DFT results

r2SCAN+rVV10 gives orthorhombic VNaCsSe3 (Cmcm) a hole effective mass along the c axis of 2.4 m0 and an effective mass of holes in the a direction of 5.2 m0.
DD-RSH-CAM predicts that H vacancy in C11H13ClN2O2 (P21) (site 2a at 0.18 0.02 0.57) (remark: further charges may be stable) has a transition level ε(0/−1) measured from the VBM of 2.70 eV and a transition level ε(0/−1) measured down from the CBM of 3.13 eV.
DFT (r2SCAN) predicts that hexagonal Bi2ZnZr6 (P-62m) has a r2SCAN resistivity of a square wire of width 8 nm at 300 K of 29.1 micro-ohm cm.
hybrid DFT (HSE06) gives tetragonal ordered Zn0.5Cd0.5S (P-4m2) a calculated Eg of 2.4 eV.